* Mg2NiSn (P63/mmc): PBE magnetic moment 0.00 μB/formula unit
* tetragonal CoCuGaRu (P4mm): LDA (remark: another spin order may be lower) M<sub>tot</sub> 1.59 μB per formula unit
* D019 Fe<sub>3</sub>Ge: r2SCAN total magnetic moment per formula unit 7.17 μB
* hexagonal As<sub>3</sub>SmZn<sub>3</sub> (P6<sub>3</sub>/mmc): r2SCAN (remark: 4f moments left out) total spin moment 0.00 μB per formula unit
* La3O3Se (C2/m): r2SCAN+rVV10 (remark: the magnetic order is undecided) M<sub>tot</sub> 0.95 μB per formula unit
* orthorhombic CaNpS<sub>3</sub> (Pnma): r2SCAN total spin moment 3.0 μB/formula unit
* monoclinic I<sub>5</sub>PPu<sub>4</sub> (C2/m): r2SCAN+rVV10 total magnetic moment 23.99 μB/formula unit
* rhombohedral AgCl<sub>3</sub>Co (R32): r2SCAN+rVV10 magnetic moment 0.00 μB per formula unit